First-principles data

Calculations on Sr₂Pt₄AgIn₃ [P4̄m2, No. 115] with r2SCAN yield a states at Fermi level with spin-orbit coupling of 0.41 per eV per atom.
With r2SCAN, we obtain for Zr4Pd3Pt [Pm] a states at Fermi level with spin-orbit coupling of 0.69 per eV per atom.